Computed values

When Ag2BiBrF4 (#12) is calculated with HSE06, the unit cell volume is 550.1 Å³ and the number of atoms in the cell is 32.
When BiLuTe3 (#166) is calculated with r²SCAN+rVV10, the volume of the unit cell (hexagonal axes) is 1024 Å³ and the number of formula units Z is 6.
When Na2Pb2S3 (#12) is calculated with HSE06, the volume of the unit cell (14 atoms) is 404.9 Å³ and the volume per atom is 28.92 Å³.
When AgGaLa (#109) is calculated with r2SCAN, the unit cell volume is 300.6 Å³ and the number of atoms in the cell is 12.
When KAl2NbO6 (C2/m) is calculated with vdW-DF3-opt1, the cell volume is 466.1 Å³ and the number of formula units Z is 4.
When Ag3NbS5Zr (#143) is calculated with r²SCAN+rVV10, the cell volume (40 atoms) is 805.2 Å³.
When 3R-indium(II) selenide is calculated with revPBE (remark: it relaxed far from the starting structure), the cell volume V (hexagonal axes, 12 atoms) is 501.1 Å³ and the volume per atom is 41.76 Å³.
We ran PBE on CRe2 (#194) and found that its volume of the conventional unit cell (Z = 2) is 70.02 Å³.
When BiNaS8W2 (#12) is calculated with r2SCAN, the volume of the unit cell (Z = 4) is 1123 Å³.
We ran r²SCAN+rVV10 on CaHIS (#186) and found that its volume of the unit cell (Z = 2) is 215.6 Å³.
When RbB3O5 (P212121) is calculated with r2SCAN, the conventional cell volume (36 atoms) is 460.1 Å³.
When B2La (#69) is calculated with PBEsol, the unit cell volume is 217.8 Å³ and the number of atoms in the cell is 12.